DFT results

[r2SCAN+rVV10] rock-salt PbTe (Fm-3m): electron density of states mass = 0.48 m_e, effective density of conduction states at 300 K = 8.4e+18 per cm³, distance to the next conduction band = 0.35 eV, hole mass = 0.14 m_e, hole density of states mass = 0.45 m_e, effective density of valence states at 300 K = 7.6e+18 per cm³ [measured: hole mass 0.2 m_e (rock salt)]
[r2SCAN with HSE06 band edges] trigonal YF₃ (P-3c1, trigonal), Hf dopant on an Y site (remark: further charges may be stable): emission width at 300 K (hole capture at charge 0) = 0.84 eV